Computed values

compound, space group, case, method, result
C4H6CdO6, "P-1, triclinic", -, r²SCAN+rVV10, "calculated smallest direct band-gap energy Eg,dir 3.16 eV"
TlPb2CeBr8, "P2/m, monoclinic", -, r²SCAN+U, μ_0M_s 0.025 T
rocksalt lead(II) telluride, "Fm-3m, cubic", calculated at 300 K, r²SCAN+rVV10, Λ_median of heat-carrying phonons 5.0 nm; median vg of heat-carrying phonons 1.5 km/s; median τph (heat carriers) 3.2 ps
Ga4SiO8, "C2/m, monoclinic", (001) plane strained biaxially by +3%, PET-OMAD-S (machine-learned potential), strain energy Es 18.35 meV per atom; mean in-plane normal stress in the tension-positive convention 9.175 GPa
BaVO3, "C2221, orthorhombic", -, r²SCAN+U, shear modulus μ 80.6 GPa; elastic modulus 198 GPa; Poisson's coefficient ν 0.23; volumetric mass density 6.08 g cm⁻³; incompressibility K 122 GPa; universal anisotropy 0.13
Hf3AgC, "Cmcm, orthorhombic", -, r²SCAN, imaginary part of the interband dielectric function at 3 eV 8.4; imaginary part of the interband dielectric function at 5 eV 7.1
La5Mn2B6, R-3m, -, r²SCAN, bulk resistivity times mean free path along the axis where the product is largest 40.9 ×10⁻¹⁶ Ω m²
C5H10, "P21/c, monoclinic", -, r²SCAN+rVV10, ΔHf -0.16 eV per atom